DFT results

r²SCAN predicts that a pair of Ga_In and In_Ga antisite defects in ordered In<sub>0.5</sub>Ga<sub>1.5</sub>O<sub>3</sub> (P-1) (charge: 0) has a formation energy of a pair of neighbouring anti-site defects of 0.05 eV.

HSE predicts that the Sn<sub>3</sub>O<sub>4</sub>(100) surface (Pbam) (14.6 Å slab) has a calculated E<sub>g</sub> (direct) of 1.584 eV.

r²SCAN gives Ta<sub>2</sub>Sr<sub>6</sub>O<sub>11</sub> (P1) a mean atomic volume of 15.4 Å^3/atom.

r²SCAN with HSE06 band edges predicts that F at the O position (F<sub>O</sub>) in AlYTeO<sub>6</sub> (P-31c) (in the growth environment that most promotes this defect) (remark: further charges may be stable) has a formation energy at the VBM for charge state +1 of -1.90 eV, a formation energy at the VBM for charge state 0 of 1.94 eV and a formation energy at the VBM for charge state -1 of 5.64 eV.

r²SCAN+rVV10 gives a two-layer Ta<sub>4</sub>Co<sub>2</sub>PdSe<sub>12</sub> slab (remark: this method failed a lab check: work of separation) a work of separation of 0.343 J/m².

r²SCAN with HSE06 band edges gives Be<sub>3</sub>Ir/a-ZrO<sub>2</sub> (remark: a learned potential made the glass; doubtful) a hole injection barrier of 4.157 eV.

r²SCAN+U gives Ca2NiMnO6 (P312) a VB effective density of states at 300 K of 1.3e+20 cm⁻³, a splitting between the top valence band and the next same-spin band of 0.42 eV and an energy distance to the opposite-spin VBM of 0.12 eV.

r²SCAN with HSE06 band edges gives an O vacancy (V<sub>O</sub>) in ordered Mg<sub>0.75</sub>Cd<sub>0.125</sub>Zn<sub>0.125</sub>O (P4/mmm) (2f site at (0, 0.5, 0), at the chemical potential limit giving the lowest defect formation energy) (remark: further charges may be stable) a defect formation energy at mid-gap of 1.64 eV.

r²SCAN+U predicts that Ni<sub>3</sub>Tl<sub>2</sub>F<sub>8</sub> (C2/m) has a nearest-neighbour Ni–F distance of 1.99 Å and a nearest-neighbour Tl–F distance of 2.55 Å.

HSE gives GaO<sub>2</sub>H<sub>2</sub>F (P2<sub>1</sub>/c) a net spin moment of 0.00 μB per atom.

r²SCAN + SOC gives holes in the valence band of SrO<sub>2</sub> (I4/mmm) a thermoelectric power (TEP) at 900 K with doping of 1e+18 per cubic centimetre of 875 μV/K, a thermoelectric power (TEP) at 900 K with doping of 1e+19 per cubic centimetre of 677 μV/K, a thermoelectric power (TEP) at 900 K with doping of 1e+20 per cubic centimetre of 479 μV/K and a thermoelectric power (TEP) at 900 K with doping of 1e+21 per cubic centimetre of 286 μV/K.

r²SCAN gives CuCaAs<sub>2</sub>O<sub>7</sub> (P2<sub>1</sub>/c) a root-mean-square displacement of calcium atoms along a at 298 K of 0.090 Å, a root-mean-square displacement of calcium atoms along b at 298 K of 0.084 Å, a u<sub>rms</sub> of Ca along c at 298 K of 0.110 Å, a root-mean-square displacement of copper atoms along a at 298 K of 0.079 Å, a root-mean-square displacement of copper atoms along b at 298 K of 0.076 Å and a u<sub>rms</sub> of Cu along c at 298 K of 0.085 Å.

GGA-PBEsol gives W3Mo (Cmmm) a near-Fermi-level density of states (DOS, window half-width ≈ 0.2 eV) of 0.508 states/eV per atom and an average v<sub>F</sub> of 7.355 10⁵ m/s.

HSE gives Ru<sub>3</sub>Nb<sub>2</sub>La (P4/mmm) ((100) biaxial strain, ε = +0.8%) a calculated band gap E<sub>g</sub> of 0.00 eV.

r²SCAN+rVV10 gives LaCaTe<sub>2</sub> (P6<sub>3</sub>/mmc) a net spin moment of 0.00 μB per atom.

r²SCAN gives Li2ZrSe2S (Immm) an average electron effective mass of 0.49 m0.

r²SCAN predicts that ThNaKF<sub>6</sub> (P-3) has a strongest IR peak position of 199 cm-1, an intensity of the strongest infrared line of 635 km/mol, a combined IR intensity of all vibrational modes of 2134 km/mol and a highest longitudinal-optic (LO) polar mode frequency of 482 cm-1.

r²SCAN predicts that GeSi9C2 (Pmm2) (+2.4% uniaxial strain along [100], other dimensions held) has a mean distance to the closest neighbouring atom of 2.203 Å, a shortest bond length from C to its first coordination sphere of 2.019 Å and a distance from C to its farthest first-shell neighbor of 2.096 Å.

r²SCAN gives Pt<sub>2</sub>B (P2<sub>1</sub>/c) a single-crystal elastic constant C46 of -0.1 GPa.

r²SCAN predicts that RuBaO<sub>3</sub> (P6<sub>3</sub>mc) (+3% (10-10) biaxial strain, out-of-plane dimension fixed) has a near-Fermi-level density of states (DOS, window half-width ≈ 0.2 eV) of 0.647 states/eV per atom, an elastic strain energy of 14.55 meV per atom and an average of the two in-plane principal stresses (tension taken as positive) of 5.471 GPa.

r²SCAN predicts that ZnMn<sub>7</sub>N<sub>2</sub> (P4/mmm) has a mean Bader charge on manganese atoms of 0.54 e, a mean Bader charge on zinc atoms of -0.49 e and a mean Bader charge on nitrogen atoms of -1.66 e.

r²SCAN with HSE06 band edges gives As on S's site in KTaS5 (P21/c) (site 4e at 0.45 0.08 0.05) a (+/0) thermodynamic transition level above the valence band edge of 0.63 eV, a (+/0) thermodynamic transition level below the conduction band edge of 1.79 eV, a (0/-) thermodynamic transition level above the valence band edge of 1.17 eV and a (0/-) thermodynamic transition level below the conduction band edge of 1.25 eV.

HSE predicts that GaAsSeS<sub>3</sub> (P1) has a calculated smallest direct band-gap energy E<sub>g</sub>,dir of 2.72 eV and a calculated E<sub>g</sub>^SOC of 2.29 eV.

Stillinger-Weber (force field) gives ordered Cd<sub>0.2</sub>Zn<sub>0.8</sub>S<sub>0.6</sub>Te<sub>0.4</sub> (R3m) (pressure: 4 GPa) a lowest zone-center optical phonon frequency (negative if imaginary) of 43.84 cm-1.